DFT results

| crystal | symmetry | functional | result |
|---|---|---|---|
| NiCaAs | Pnma | r2SCAN | volume of the unit cell (Z = 4) 210.7 Å³; volume per atom 17.56 Å³ |
| argyrodite GaAg9Se6 | P213 | r2SCAN | unit cell volume (64 atoms) 1400 Å³ |